First-principles data

According to r²SCAN+rVV10, Pm-3m Sr3SnO(100) on Pnma Ni3B(011) has a work of separation of 2.33 J/m², a shortest distance across of 2.51 Å and a contact potential of -1.61 eV.
At the DFT-r2SCAN level, Y$_{2}$Ga$_{3}$ in Cmcm shows a log moment slope with log volume of -1.93 and a hydrostatic bulk modulus of 75.6 GPa.
According to DFT-r2SCAN, Lu$_{4}$PdGa$_{12}$ in Im$\bar{3}$m has a phonon energy below which half of the resistivity at 77 K lies of 11 meV.
According to PET-OMAD-S (machine-learned potential), MgHgGe$_{2}$As$_{4}$ in I$\bar{4}$ (ε_[001] = -1.2%, uniaxial) has a volume of 24.7 Å³ per atom.
According to DFT-r2SCAN, Ni$_{4}$CuSi in C2/m has a unscreened plasma energy of free electrons of 5.00 eV, a least unscreened plasma energy over polarisations of 4.68 eV, a lowest plasmon of 18.67 eV, a plasmonic quality −ε1/ε2 at 633 nm of 0.54, a sunlight absorbed by an opaque piece of 35 % and a daylight through a 10 nm film of 30 %.
At the DFT-r2SCAN level, YSc$_{7}$ in Immm shows a field gradient Vzz (Y) of 6.07 ×10²¹ V/m² and a field gradient's asymmetry (Y) of 0.51.
According to DFT-r2SCAN, the (01$\bar{1}$2) surface of Sc$_{3}$SbTe$_{2}$ in R$\bar{3}$m has an adsorption energy of whole N2 in r2SCAN of -1.08 eV.
At the DFT-r2SCAN level, Mg3ZnO4 in P-6m2 (at 3 GPa) shows a lattice constant a of 3.453 Å, a lattice constant c of 8.387 Å, a density of 3.878 g/cm³, a mean distance to the nearest neighbour of 1.994 Å, a shortest distance from Mg to its first shell of neighbours of 1.994 Å and a longest distance from Mg to its first shell of neighbours of 2.100 Å.
At the DFT-r2SCAN level, Y3Sc2Ag3 in Immm shows a plasma frequency of 3.20 eV, a rms Fermi velocity of 3.18 ×10⁵ m/s, a resistivity times mean free path of 16.8 ×10⁻¹⁶ Ω m², a lowest plasma frequency of 2.59 eV, a highest plasma frequency of 3.72 eV and a resistivity times mean free path along best axis of 14.3 ×10⁻¹⁶ Ω m².
At the DFT-r2SCAN level, the (1 1 0) surface of Nb$_{4}$BeSi in P4/mcc shows a surface energy of 2.83 J/m².
At the DFT-r2SCAN level, Mg$_{6}$Sb$_{2}$N in Fm$\bar{3}$m shows an electrons per atom (filled shells, Sb 5s) of 1.9, a band centre from the Fermi level (filled shells, Sb 5s) of -10.70 eV, an electrons per atom (filled shells, Sb 5p) of 4.8, a band centre from the Fermi level (filled shells, Sb 5p) of -4.11 eV, an electrons per atom (filled shells, N 2p) of 5.0 and a band centre from the Fermi level (filled shells, N 2p) of -4.81 eV.
According to DFT-r2SCAN, Nd3TaO7 in Cmcm has a formation energy of -3.58 eV per atom.
According to PBEsol+D3, AuI3 in P21/c (remark: doubtful: it includes the strain energy of another functional's geometry) has a formation energy of -0.32 eV per atom.
At the DFT-r2SCAN level, Ti$_{4}$Pd$_{5}$Al in Pmmm shows a log moment slope with log volume of 1.25 and a hydrostatic bulk modulus of 162 GPa.
At the r²SCAN+DMFT at 600 K with a fixed double counting, paramagnetic level, bcc Fe in Im-3m (double counting: fixed, kelvin: 600) shows a paramagnet's gap by DMFT of 0.0 eV. In the lab, Fe (Im-3m) shows a band gap of 0 eV (a metal, no gap).
According to DFT-r2SCAN, Li2CeNpSe4 in P2/m has an electron mass (along b) of 0.47 m_e, an electron mass (at 15° from c) of 0.48 m_e and an electron mass (at 15° from the normal to the bc plane) of 0.65 m_e.
At the AMSET (on r²SCAN's bands) level, La$_{3}$In$_{5}$O$_{12}$ in Ia$\bar{3}$d (wavelength: 213, thickness: 1200, diameter: 40, bias: 3, gap: HSE06, bands: semilocal) shows a mobility of electrons in the photodiode of 100.3 cm²/(V s) and a mobility of holes in the photodiode of 2.8 cm²/(V s).
According to r²SCAN+U, CaMgMnCl$_{6}$ in P4$_{2}$nm has an electrons per atom (filled shells, Mn 3d) of 5.2, a band centre from the valence band top (filled shells, Mn 3d) of -2.48 eV, an electrons per atom (filled shells, Cl 3p) of 5.7 and a band centre from the valence band top (filled shells, Cl 3p) of -1.85 eV.
At the DFT-PBEsol level, Mg5PdIn in P4/mmm shows a formation energy of -0.28 eV per atom.
According to DFT-HSE06, the Ti$_\text{i}$ defect in amorphous Ga$_{40}$O$_{60}$ (site-averaged) (remark: this method missed its lab check; a learned potential made the glass) has a vertical level above valence band (charge +2 to +3) of 1.64 eV, a vertical level below conduction band (charge +2 to +3) of 2.08 eV, a vertical level above valence band (charge +1 to +2) of 2.18 eV and a vertical level below conduction band (charge +1 to +2) of 1.54 eV.
According to DFT-r2SCAN, Li2CdSiO4 in Pnma has a mean Bader basin volume (Li) of 3.0 Å³, a mean Bader basin volume (Cd) of 16.2 Å³, a mean Bader basin volume (Si) of 2.8 Å³ and a mean Bader basin volume (O) of 15.8 Å³.
At the DFT-r2SCAN level, TaNiB in P2$_{1}$/m shows a unscreened plasma energy of free electrons of 2.01 eV, a least unscreened plasma energy over polarisations of 1.49 eV, a lowest plasmon of 22.05 eV, a sunlight absorbed by an opaque piece of 46 %, a daylight through a 10 nm film of 18 % and a width of hyperbolic range of 0.00 eV.
According to r²SCAN+U, CaMoF$_{5}$ in C2/c has a mean phonon frequency (Ca) of 226 cm-1, a mean phonon frequency (Mo) of 237 cm-1 and a mean phonon frequency (F) of 273 cm-1.
At the r²SCAN shifted to the HSE06 gap level, AuInO2 in P63/mmc shows a refractive index at 589 nm (across c) of 2.48 and a refractive index at 589 nm (along c) of 2.23.
At the HSE12 level, Mg2In in P-62m (remark: doubtful) shows a density of states within about 0.2 eV of the Fermi level of 0.263 states/eV per atom.
According to DFT-r2SCAN, Ag2Ga2Se3S in C2 has an electronic permittivity of 7.33, an ionic permittivity of 2.99, a refractive index of 2.71, a birefringence of 0.055, a reflectance below the gap of 0.212 and an electronic polarisability of 31.0 Å³ per formula unit.
According to DFT-r2SCAN, NiPt$_{3}$Ge$_{4}$ in Pm has a permittivity at 633 nm (ε1) of 7.1 and a permittivity at 633 nm (ε2) of 22.
According to DFT-r2SCAN, Ba$_{4}$Bi$_{3}$SbO$_{12}$ in C2/m has a volume of 16.1 Å³ per atom.
At the DFT-r2SCAN level, La$_{2}$Zn$_{3}$ in Cmcm shows an electrons per atom (filled shells, La 5d) of 2.7, a band centre from the Fermi level (filled shells, La 5d) of -1.57 eV, an electrons per atom (filled shells, La 4f) of 0.2, a band centre from the Fermi level (filled shells, La 4f) of -1.02 eV, an electrons per atom (filled shells, Zn 3d) of 9.9 and a band centre from the Fermi level (filled shells, Zn 3d) of -7.25 eV.
According to r²SCAN+rVV10, YAlO$_{3}$(001) on cubic LaAlO$_{3}$(110) has a work of separation of 3.92 J/m², a shortest distance across of 1.87 Å and an interface dipole of 0.481 eV.
At the linear response in r²SCAN level, Sr$_{4}$Pt$_{5}$Cd in C2/m shows an electron-phonon coupling λ in r2SCAN of 0.51.
At the r²SCAN+rVV10 level, La$_{4}$ZnSe$_{3}$ in I4/mmm shows an electrons per atom (filled shells, La 5d) of 2.3, a band centre from the Fermi level (filled shells, La 5d) of -2.32 eV, an electrons per atom (filled shells, La 4f) of 0.1, a band centre from the Fermi level (filled shells, La 4f) of -2.27 eV, an electrons per atom (filled shells, Zn 3d) of 9.9 and a band centre from the Fermi level (filled shells, Zn 3d) of -7.01 eV.